Calculated properties

AgIn5 (Cmmm) was studied in r2SCAN meta-GGA, where its unit cell volume (Z = 2) equals 291.5 Å³ and its volume per atom equals 24.29 Å³. Tl2TeO2F4 (I4/m) was studied in HSE06 hybrid DFT, where its unit cell volume (Z = 2) equals 352.1 Å³ and its volume per atom equals 19.56 Å³. Li3CuGa2Al2Ge8N16 (Pm) was studied in r2SCAN meta-GGA, where its unit cell volume equals 348.2 Å³, its number of atoms in the cell equals 32 and its volume per atom equals 10.88 Å³. Ag2CoMnO4 (I-4m2) was studied in PET-OMat-S (machine-learned potential), where its cell volume equals 189.2 Å³ and its number of formula units Z equals 2. Within r²SCAN+rVV10, NiPt2AgAu (Cmmm) is found to have a unit cell volume of 299.4 Å³, a number of atoms in the cell of 20 and a volume per atom of 14.97 Å³. MgZnO2 (P4/mmm) was studied in DFT-LDA, where its unit cell volume equals 37.59 Å³ and its number of formula units Z equals 1. Within r2SCAN meta-GGA, PbMgLa2O5 (Immm) is found to have a unit cell volume of 272.8 Å³, a number of formula units Z of 2 and a volume per atom of 15.15 Å³. Within DFT (PBEsol), CaCl2 (Fm-3m) is found to have a conventional cell volume (12 atoms) of 290.7 Å³.